| Compound | Symmetry | Case | Theory | Remark | Result |
|---|---|---|---|---|---|
| potassium tetrachloroplatinate(II) (K2PtCl4) | #123 | holes | r2SCAN+SOC | - | Seebeck coefficient at 900 K (doping 1e+18 per cm³) 795 μV/K; Seebeck coefficient at 900 K (doping 1e+19 per cm³) 597 μV/K; Seebeck coefficient at 900 K (doping 1e+20 per cm³) 398 μV/K; Seebeck coefficient at 900 K (doping 1e+21 per cm³) 196 μV/K |
| CuPt3Ca2Si4 | #115 | - | r2SCAN meta-GGA | - | superconducting gap 0.20 meV; gap spread 46 %; London penetration depth 50 nm; coherence length 430 nm; Sommerfeld coefficient with phonon enhancement 13 mJ/(K² mol of formula units); states of both spins at Fermi level 0.37 per eV per atom |
| PdS6Br2 | #2 | - | r2SCAN+rVV10 | - | electron density of states mass 4.1 m_e; effective density of conduction states at 300 K 2.1e+20 per cm³; distance to the next conduction band 0.90 eV; hole mass 1.5 m_e; hole density of states mass 1.7 m_e; effective density of valence states at 300 K 5.4e+19 per cm³ |
| Pt2LaSi3 | #139 | - | r2SCAN meta-GGA | - | field gradient Vzz (La) 1.40 ×10²¹ V/m²; field gradient's asymmetry (La) 0.00; quadrupole coupling size (La) 6.98 MHz; highest NQR line (La) 1.50 MHz |
| ZrSrGeO5 | #15 | holes | r2SCAN+SOC | - | Seebeck coefficient at 600 K (doping 1e+18 per cm³) 741 μV/K; Seebeck coefficient at 600 K (doping 1e+19 per cm³) 542 μV/K; Seebeck coefficient at 600 K (doping 1e+20 per cm³) 343 μV/K; Seebeck coefficient at 600 K (doping 1e+21 per cm³) 140 μV/K |
| Al2IrFe | #123 | - | r2SCAN meta-GGA | - | states at the Fermi level 0.15 per eV per atom |
| Sr6SbS4 | #63 | - | r2SCAN+rVV10 | - | field gradient Vzz (Sb) -15.8 ×10²¹ V/m²; field gradient's asymmetry (Sb) 0.60; quadrupole coupling size (Sb) 207 MHz; highest NQR line (Sb) 58.5 MHz |
| ScSiSe3 | R-3 | Sb on Se's site | HSE06 hybrid DFT | further charges may be stable | transition level above valence band (+3/+1) 0.47 eV; transition level below conduction band (+3/+1) 1.57 eV; transition level above valence band (+1/0) 0.79 eV; transition level below conduction band (+1/0) 1.25 eV; transition level above valence band (0/-1) 1.33 eV; transition level below conduction band (0/-1) 0.71 eV |